rhombohedral PdHf$_8$As$_4$Te$_8$ (R-3m) was studied in r²SCAN, where its magnetic moment equals 0.00 μB/formula unit. orthorhombic LuFe$_2$SiC (Cmcm) was studied in r²SCAN, where its magnetic moment per formula unit equals 0.00 μB. tetragonal LaAgBi$_2$ (P4/nmm) was studied in r²SCAN, where its total spin moment per formula unit equals 0.00 μB. hexagonal Sc$_2$Tc$_3$Si (P6$_3$/mmc) was studied in r²SCAN, where its total magnetic moment per formula unit equals 0.00 μ_B.